Computed values

YAgF4 [Cmmm] by r²SCAN → ⟨V_Bader⟩(Ag) 20.4 Å^3, ⟨V_Bader⟩(Y) 13.0 Å^3, ⟨V_Bader⟩(F) 17.4 Å^3
hexagonal Laves phase ZrAl2 by r²SCAN → modulus of elasticity in shear 99.3 GPa, Young's modulus 234 GPa
In5GaP5As [Pmm2, #25], neutral In monovacancy (V_In) (site 3 of 5), 24-atom cell, from the pure elements by rMS-RPBEl (remark: doubtful: it includes the strain energy of another functional's geometry) → ΔEf 4.12 eV
CaLaIn [P63/mmc] by r²SCAN → (ρλ)_max (worst transport axis) 256 ×10⁻¹⁶ Ω m²